Computed values

When triclinic AgH2As3O9 (space group P-1, no. 2) is calculated with r²SCAN, the 44 component of the elastic stiffness tensor in Voigt notation is 9.8 GPa, the 55 component of the elastic stiffness tensor in Voigt notation is 27.7 GPa, the 66 component of the elastic stiffness tensor in Voigt notation is 26.2 GPa, the 14 component of the elastic stiffness tensor in Voigt notation is -1.3 GPa, the 15 component of the elastic stiffness tensor in Voigt notation is -12.3 GPa and the 16 component of the elastic stiffness tensor in Voigt notation is 11.5 GPa.
When NiPtSi2 (space group P21/m) is calculated with r²SCAN, the 11 component of the elastic stiffness tensor in Voigt notation is 307 GPa, the 12 component of the elastic stiffness tensor in Voigt notation is 153 GPa, the 13 component of the elastic stiffness tensor in Voigt notation is 125 GPa, the 22 component of the elastic stiffness tensor in Voigt notation is 263 GPa, the 23 component of the elastic stiffness tensor in Voigt notation is 148 GPa and the 33 component of the elastic stiffness tensor in Voigt notation is 272 GPa.
We ran r²SCAN on triclinic CsZnBP2O8 (space group P-1, no. 2) and found that its 45 component of the elastic stiffness tensor in Voigt notation is -1.6 GPa, its 46 component of the elastic stiffness tensor in Voigt notation is 2.1 GPa and its 56 component of the elastic stiffness tensor in Voigt notation is -14.9 GPa.
We ran r²SCAN on monoclinic Sr2CaPtO6 (space group P21/c, no. 14) and found that its 44 component of the elastic stiffness tensor in Voigt notation is 54.7 GPa, its 55 component of the elastic stiffness tensor in Voigt notation is 45.8 GPa, its 66 component of the elastic stiffness tensor in Voigt notation is 66.8 GPa, its 15 component of the elastic stiffness tensor in Voigt notation is -4.7 GPa, its 25 component of the elastic stiffness tensor in Voigt notation is 3.3 GPa and its 35 component of the elastic stiffness tensor in Voigt notation is -3.5 GPa.
When CuMnInSe3 (space group Cm) is calculated with r2SCAN+rVV10, the 44 component of the elastic stiffness tensor in Voigt notation is 22.7 GPa, the 55 component of the elastic stiffness tensor in Voigt notation is 19.9 GPa, the 66 component of the elastic stiffness tensor in Voigt notation is 14.3 GPa, the 15 component of the elastic stiffness tensor in Voigt notation is -2.6 GPa, the 25 component of the elastic stiffness tensor in Voigt notation is -6.5 GPa and the 35 component of the elastic stiffness tensor in Voigt notation is 9.0 GPa.
We ran r²SCAN on tetragonal Ba3LaAu4 (space group P4/mmm, no. 123) and found that its 11 component of the elastic stiffness tensor in Voigt notation is 68.0 GPa, its 12 component of the elastic stiffness tensor in Voigt notation is 31.3 GPa, its 13 component of the elastic stiffness tensor in Voigt notation is 28.4 GPa, its 33 component of the elastic stiffness tensor in Voigt notation is 71.0 GPa, its 44 component of the elastic stiffness tensor in Voigt notation is 13.3 GPa and its 66 component of the elastic stiffness tensor in Voigt notation is 17.4 GPa.
We ran r²SCAN on orthorhombic Sr2Ag3Ga (space group Pmm2, no. 25) and found that its 44 component of the elastic stiffness tensor in Voigt notation is 14.0 GPa, its 55 component of the elastic stiffness tensor in Voigt notation is 19.6 GPa and its 66 component of the elastic stiffness tensor in Voigt notation is 15.9 GPa.
When trigonal Zr8O2N (space group P-3m1, no. 164) is calculated with r²SCAN, the 11 component of the elastic stiffness tensor in Voigt notation is 207 GPa, the 12 component of the elastic stiffness tensor in Voigt notation is 154 GPa, the 13 component of the elastic stiffness tensor in Voigt notation is 77.8 GPa, the 33 component of the elastic stiffness tensor in Voigt notation is 162 GPa, the 44 component of the elastic stiffness tensor in Voigt notation is 56.0 GPa and the 14 component of the elastic stiffness tensor in Voigt notation is 15.6 GPa.